Within r2SCAN, hexagonal PdBi (No. 194) is found to have a unit cell volume of 90.52 Å³ and a number of formula units Z of 2.

PdCo3GeSi3 (R3) was studied in PBEsol, where its unit cell volume (hexagonal axes) equals 280.9 Å³, its number of formula units Z equals 3 and its volume per atom equals 11.70 Å³.

CsCePdCl6 (C2) was studied in r2SCAN+U, where its unit cell volume (Z = 2) equals 614.7 Å³.

Within r2SCAN+rVV10, K3Pu2HfSe6 (C2/m) is found to have a volume of the conventional unit cell (Z = 2) of 683.0 Å³.

Within r2SCAN, orthorhombic CaMgS2 (No. 59) is found to have a volume of the unit cell (Z = 2) of 172.2 Å³ and a volume per atom of 21.52 Å³.

Within r2SCAN, orthorhombic SrSmIr (No. 57) is found to have a conventional cell volume (Z = 4) of 354.1 Å³.

Co3Al2Ge (Cmmm) was studied in r2SCAN, where its volume of the unit cell (Z = 2) equals 137.9 Å³.

Within r2SCAN, Ni4As3Se5 (R3) is found to have a unit cell volume (hexagonal axes) of 611.3 Å³ and a number of atoms in the cell of 36.

orthorhombic Ge2(BF4)F3 (No. 62) was studied in r2SCAN+rVV10, where its unit-cell volume (Z = 4) equals 537.2 Å³ and its volume per atom equals 13.43 Å³.

Within r2SCAN, rhombohedral FeB2 (No. 166) is found to have a unit cell volume (hexagonal axes, 18 atoms) of 134.1 Å³.

tetragonal HfZr3S8 (No. 115) was studied in PBE, where its cell volume (12 atoms) equals 248.7 Å³.

Within MACE-MPA-0 (machine-learned potential), Zr2HfTiO8 (Immm) is found to have a volume of the conventional unit cell of 300.5 Å³, a number of formula units Z of 2 and a volume per atom of 12.52 Å³.